crystal, symmetry, functional, result
Ti4NbMo5, P4/mmm, r²SCAN, unit cell volume (Z = 1) 159.2 Å³
ordered Sn0.25Ge0.75O2, "Pmmm, #47", PBE, unit cell volume 127.6 Å³; number of atoms in the cell 12
ZnNb2B6, "P6/mmm, #191", LDA, unit cell volume (Z = 1) 78.95 Å³
SrCaAgMg, "Cm, #8", PBEsol, unit cell volume 986.5 Å³; number of formula units Z 8; volume per atom 30.83 Å³
In2PAs, "P3m1, #156", revTPSS, unit cell volume 108.8 Å³; number of formula units Z 1; volume per atom 27.20 Å³
InGaS2Te, "Imm2, #44", PBEsol, unit cell volume (Z = 4) 560.4 Å³; volume per atom 28.02 Å³
C17H16O2, "P-1, #2", r²SCAN+rVV10, unit cell volume (70 atoms) 629.3 Å³
Ti4W3Os5Si6, "C2, #5", PBE, unit cell volume (Z = 2) 522.0 Å³
Cd2Be5S7, R3m, PBEsol, "unit cell volume (hexagonal axes, Z = 3) 707.5 Å³"
CrGeO4, "I4_1md, #109", r²SCAN, unit cell volume (24 atoms) 224.7 Å³
NaAg3Li4Se4, "P-43m, #215", PET-OMat-S (machine-learned potential), unit cell volume (12 atoms) 252.0 Å³; volume per atom 21.00 Å³
Cs3LuF6, "Fm-3m, #225", PET-MAD-S 1.6 (machine-learned potential), unit cell volume (Z = 4) 938.0 Å³; volume per atom 23.45 Å³